Calculated properties

r²SCAN+rVV10 gives La3YSb2 (space group P-4m2) a unit-cell volume of 193.1 Å³ and a number of atoms in the cell of 6.
r2SCAN meta-GGA predicts that orthorhombic BiSc2AlN4 (space group Pmmm, no. 47) has a cell volume of 96.30 Å³ and a number of atoms in the cell of 8.